{"formula": "Ir2TiHfSi4", "sg": "Pm, monoclinic", "xc": "PET-MAD-S 1.6 (machine-learned potential)", "unit cell volume [Å³]": 119.0, "number of atoms in the cell": 8}
{"formula": "CaRh2GaSi", "sg": "I4mm", "xc": "r²SCAN+rVV10", "cell volume V [Å³]": 171.9, "number of atoms in the cell": 10}
{"formula": "FeLiI4", "sg": "P2/m, monoclinic", "xc": "r²SCAN+rVV10", "volume of the conventional unit cell [Å³]": 192.7, "number of formula units Z": 1}
{"formula": "CdZnMg4Se6", "sg": "C2, monoclinic", "xc": "PBEsol", "unit cell volume (Z = 2) [Å³]": 488.2, "volume per atom [Å³]": 20.34}
{"formula": "Al2InSc2N5", "sg": "R3m, rhombohedral", "xc": "PBEsol", "conventional cell volume (hexagonal axes) [Å³]": 309.2, "number of atoms in the cell": 30}
{"formula": "Ce4Ni3Ga", "sg": "Pmm2", "xc": "r2SCAN", "volume of the unit cell [Å³]": 176.9, "number of atoms in the cell": 8}
{"formula": "CuIrZr", "sg": "Cmcm, orthorhombic", "xc": "r2SCAN", "conventional cell volume (12 atoms) [Å³]": 196.3}
{"formula": "L12 LuAl3", "sg": "Pm-3m", "xc": "r2SCAN", "conventional cell volume (Z = 1) [Å³]": 72.10}
{"formula": "LiCl", "sg": "P6_3/mmc, hexagonal", "xc": "PET-OMat-S+D3(BJ) (machine-learned potential)", "unit cell volume (Z = 2) [Å³]": 63.30, "volume per atom [Å³]": 15.82}
{"formula": "Ga6S6TeSe2", "sg": "C2/m, monoclinic", "xc": "rev-vdW-DF2", "conventional cell volume (30 atoms) [Å³]": 614.9}
{"formula": "ScY2N3", "sg": "Immm, orthorhombic", "xc": "HSE06", "cell volume V [Å³]": 161.9, "number of formula units Z": 2, "volume per atom [Å³]": 13.49}
{"formula": "AgNa2Cl3", "sg": "Immm, orthorhombic", "xc": "PBEsol+D3(BJ)", "unit cell volume [Å³]": 242.5, "number of formula units Z": 2}
{"formula": "BiRhSe", "sg": "P2_13, cubic", "xc": "PBEsol", "unit cell volume (Z = 4) [Å³]": 247.6, "volume per atom [Å³]": 20.63}
{"formula": "RaTl2S2", "sg": "R-3m, rhombohedral", "xc": "r²SCAN+rVV10", "conventional cell volume (hexagonal axes, 15 atoms) [Å³]": 479.5}
{"formula": "InAlMgGeO6", "sg": "R3, rhombohedral", "xc": "HSE06", "conventional cell volume (hexagonal axes, Z = 3) [Å³]": 302.3, "volume per atom [Å³]": 10.08}
{"formula": "ZnMgTe2", "sg": "P3m1, trigonal", "xc": "PBEsol", "unit cell volume (4 atoms) [Å³]": 122.5}
{"formula": "CsSc2Sb2", "sg": "I4/mmm", "xc": "r²SCAN+rVV10", "cell volume V [Å³]": 365.1, "number of atoms in the cell": 10}
{"formula": "Cs2RbYF6", "sg": "C2/c", "xc": "r2SCAN", "unit-cell volume [Å³]": 966.4, "number of atoms in the cell": 40}
{"formula": "AlGaFe2", "sg": "P4/mmm, tetragonal", "xc": "PBE", "cell volume V [Å³]": 47.99, "number of formula units Z": 1}
{"formula": "AgY2Si", "sg": "Amm2, orthorhombic", "xc": "SCAN", "unit cell volume (Z = 2) [Å³]": 188.3, "volume per atom [Å³]": 23.54}
{"formula": "GaPtSrBa", "sg": "R3m, rhombohedral", "xc": "r²SCAN+rVV10", "unit cell volume (hexagonal axes) [Å³]": 426.7, "number of atoms in the cell": 12}
{"formula": "Co3IrAl2Ga2", "sg": "Pmmm", "xc": "r2SCAN", "volume of the unit cell [Å³]": 96.93, "number of atoms in the cell": 8}
{"formula": "In2Ni2Ti", "sg": "P-3m1, trigonal", "xc": "r2SCAN", "unit cell volume (Z = 1) [Å³]": 82.40}
{"formula": "L12 Pt3Cr", "xc": "PBEsol", "unit-cell volume [Å³]": 57.60, "number of formula units Z": 1, "volume per atom [Å³]": 14.40}
{"formula": "Ag6Ge4Si4BP13", "sg": "I-4, tetragonal", "xc": "r2SCAN", "cell volume (Z = 2) [Å³]": 1030}
{"formula": "Rh2BaLi2", "sg": "I4/mmm, tetragonal", "xc": "r2SCAN", "unit-cell volume (Z = 2) [Å³]": 203.0, "volume per atom [Å³]": 20.30}
{"formula": "CuMg3Y4", "sg": "P4/mmm, tetragonal", "xc": "r2SCAN", "volume of the conventional unit cell (8 atoms) [Å³]": 207.1}
{"formula": "Al4BaO7", "sg": "Pnma, orthorhombic", "xc": "r2SCAN", "cell volume V (48 atoms) [Å³]": 654.2}
{"formula": "Mo2Ta2Nb3", "sg": "R-3m, rhombohedral", "xc": "PBEsol", "cell volume V (hexagonal axes, Z = 3) [Å³]": 353.1}
{"formula": "Sn5Sc6", "sg": "Ibam, orthorhombic", "xc": "r2SCAN", "unit cell volume [Å³]": 1028, "number of formula units Z": 4}
{"formula": "Hg5MgCd6S6Te6", "sg": "P31m, trigonal", "xc": "PBEsol", "unit-cell volume [Å³]": 706.5, "number of atoms in the cell": 24}
{"formula": "SnGe5C6", "sg": "Cm, monoclinic", "xc": "r2SCAN", "cell volume V (Z = 2) [Å³]": 302.7}